RhMg$_{3}$La (P2$_{1}$/m) was studied in isotropic Eliashberg theory in r2SCAN, where its r2SCAN superconducting transition temperature from isotropic Eliashberg theory including any spin-orbit correction equals 0.1 K.